Computed values

TM predicts that Ge2C3 [I-4m2, no. 119] has a volume of the conventional unit cell of 210.5 Å³ and a number of formula units Z of 4.